Calculated properties

- monoclinic Na₂PuGeTe₄ (P2/m): r2SCAN+rVV10 total magnetic moment per atom 0.0 μB/atom
- AlPtGd (Pnma): r²SCAN total magnetic moment per atom 0.0 μB/atom
- BaNd2CuO5 (P4/mbm): r²SCAN (remark: 4f moments left out; the magnetic order is undecided) total magnetic moment per atom 0.1 μB/atom
- Sn$_3$Rh$_4$Co$_2$Ti$_2$Li (P$\bar{3}$m1): r²SCAN total magnetic moment per atom 0.0 μB/atom
- Be$_2$Zn$_2$MgTe$_5$ (C2): r2SCAN+rVV10 total magnetic moment per atom 0.0 μB/atom
- IrYLaO$_5$ (C2/m): r2SCAN+rVV10 (remark: the magnetic order is undecided) total magnetic moment per atom 0.0 μB/atom
- PdV$_6$Sb (Pm$\bar{3}$): r²SCAN total magnetic moment per atom 0.0 μB/atom
- Zn$_4$MgO$_5$ (P3m1): r²SCAN total magnetic moment per atom 0.0 μB/atom
- C$_{10}$H$_{12}$CuN$_4$O$_4$ (P2$_1$/c): r2SCAN+rVV10 total magnetic moment per atom 0.0 μB/atom
- Ga$_2$Mn$_7$O$_6$ (C2/m): r²SCAN total magnetic moment per atom 1.9 μB/atom
- SnNiF$_4$ (P$\bar{1}$): r2SCAN+U total magnetic moment per atom 0.0 μB/atom
- AgMg2GaS4 (Pmn21): r²SCAN total magnetic moment per atom 0.0 μB/atom
- Ba3Sn2O7 (I4/mmm): r²SCAN total magnetic moment per atom 0.0 μB/atom
- AlSiO$_3$ (P$\bar{3}$1m): HSE06 total magnetic moment per atom 0.0 μB/atom
- IrGd$_6$O$_{12}$ (R$\bar{3}$): r²SCAN total magnetic moment per atom 0.0 μB/atom
- Sn$_3$AgAu$_4$Eu$_2$ (P$\bar{4}$m2): PBEsol total magnetic moment per atom 1.4 μB/atom
- TlCrS2 (P21/m): r²SCAN total magnetic moment per atom 0.0 μB/atom [experiment: TlCrS2 (phase not stated): saturation moment per atom 0.497 μB (powder, 3 K)]
- PrKS$_2$ (R$\bar{3}$m), ε$_{biax}$ = +1.6% in the (0001) plane: vdW-DF2 total magnetic moment per atom 0.5 μB/atom
- Sr7Mn4O12 (P21/c): r2SCAN+U total magnetic moment per atom 0.0 μB/atom
- lacunar spinel V$_4$AlS$_8$ (F$\bar{4}$3m): optB88-vdW total magnetic moment per atom 0.4 μB/atom
- Rh2RuTe6 (Pnma): r2SCAN+rVV10 total magnetic moment per atom 0.0 μB/atom
- CoTl$_3$Na$_3$F$_8$ (R$\bar{3}$m): r2SCAN+U total magnetic moment per atom 0.2 μB/atom
- Cs3SrPu2Br9 (P-3m1): r2SCAN+rVV10 total magnetic moment per atom 0.8 μB/atom
- TlNpSnSe3 (P21/m): r2SCAN+rVV10 total magnetic moment per atom 0.7 μB/atom